1. Sr8CaP6 (R-3), holes: r2SCAN with spin–orbit coupling (remark: The undoped crystal's own electrons and holes change the coefficient by 10 μV/K or more up to 10¹⁸ per cm³ at 900 K, and the second set's often at heavier doping and lower temperature too. Those values hang on the gap, and on giving electrons and holes the same relaxation time. r2SCAN usually makes a gap too narrow. HSE06 gives these bands a gap of 1.23 eV) Seebeck coefficient at 900 K (doping 1e+18 per cm³) 486 μV/K, Seebeck coefficient at 900 K (doping 1e+19 per cm³) 410 μV/K, Seebeck coefficient at 900 K (doping 1e+20 per cm³) 221 μV/K, Seebeck coefficient at 900 K (doping 1e+21 per cm³) 70 μV/K